{"compound": "KNaCuAs (potassium sodium copper arsenide)", "space_group": "Amm2", "method": "DFT-r2SCAN", "formation energy from the elements [eV/atom]": -0.42}
{"compound": "Eu2Bi2S5 (europium bismuth sulfide)", "space_group": "P-3m1", "method": "r2SCAN+D3", "formation energy from the elements [eV/atom]": -1.33}
{"compound": "Hg3O5S", "space_group": "R3m", "system": "no spin", "method": "DFT-r2SCAN", "formation energy from the elements [eV/atom]": -0.85}
{"compound": "V2Mo3Si3 (vanadium molybdenum silicide)", "space_group": "Fmm2", "method": "r2SCAN+rVV10", "formation energy from the elements [eV/atom]": -0.50}
{"compound": "CaBeI4 (calcium beryllium iodide)", "space_group": "Pmn21", "method": "r2SCAN+rVV10", "formation energy from the elements [eV/atom]": -1.17}
{"compound": "Cs3NiO6", "space_group": "C2/c", "method": "r2SCAN+U", "formation energy from the elements [eV/atom]": -1.10}
{"compound": "TiReTc intermetallic", "space_group": "P4/mmm", "method": "DFT-r2SCAN", "formation energy from the elements [eV/atom]": -0.35}
{"compound": "ThPtSb (thorium platinum antimonide)", "space_group": "P63mc", "method": "DFT-r2SCAN", "formation energy from the elements [eV/atom]": -1.15}
{"compound": "Hf2Ni7Si5 (hafnium nickel silicide)", "space_group": "I4/mmm", "method": "DFT-r2SCAN", "formation energy from the elements [eV/atom]": -0.66}
{"compound": "C5H2N3Cl", "space_group": "P1", "method": "r2SCAN+D4", "formation energy from the elements [eV/atom]": 0.15}
{"compound": "Rb2Ba3O3F2", "space_group": "I4/mmm", "method": "DFT-r2SCAN", "formation energy from the elements [eV/atom]": -2.79}
{"compound": "HoAu3 intermetallic", "space_group": "Pmmn", "method": "DFT-r2SCAN", "formation energy from the elements [eV/atom]": -0.79}
{"compound": "Na2FeO3", "space_group": "C2", "method": "DFT-HSE06", "formation energy from the elements [eV/atom]": -1.48}
{"compound": "AlB2P2As", "space_group": "I-4m2", "method": "WC", "formation energy from the elements [eV/atom]": -0.18}
{"compound": "LiAlSe2 (lithium aluminum selenide)", "space_group": "Pna21", "method": "DFT-PBE", "formation energy from the elements [eV/atom]": -1.10}
{"compound": "Sr2TiSnO6 (strontium titanium tin oxide)", "space_group": "P21/c", "method": "DFT-r2SCAN", "formation energy from the elements [eV/atom]": -2.96}
{"compound": "tetragonal KN3", "space_group": "I4/mcm", "method": "DFT-r2SCAN", "formation energy from the elements [eV/atom]": -0.19, "experiment": "formation enthalpy -0.33 kcal/mol"}
{"compound": "Pb2MnNbO6 (lead manganese niobium oxide)", "space_group": "I212121", "method": "r2SCAN+rVV10", "formation energy from the elements [eV/atom]": -2.07}
{"compound": "K2TeSe4", "space_group": "C2/m", "method": "r2SCAN+rVV10", "formation energy from the elements [eV/atom]": -0.74}
{"compound": "YPt2Te6", "space_group": "P-3m1", "method": "rev-vdW-DF2", "formation energy from the elements [eV/atom]": -0.63}
{"compound": "Mg3ZnS4 (magnesium zinc sulfide)", "space_group": "Cmmm", "method": "r2SCAN+rVV10", "formation energy from the elements [eV/atom]": -1.44}
{"compound": "tetragonal BaTiO3", "space_group": "P4mm", "method": "PW91", "formation energy from the elements [eV/atom]": -3.21, "experiment": "formation enthalpy -1659.8 kJ/mol (298 K)"}
{"compound": "PaIn3 intermetallic", "space_group": "Pm-3m", "method": "DFT-r2SCAN", "formation energy from the elements [eV/atom]": -0.25}
{"compound": "CCl4", "space_group": "P-43m", "method": "optB86b-vdW", "formation energy from the elements [eV/atom]": -0.28}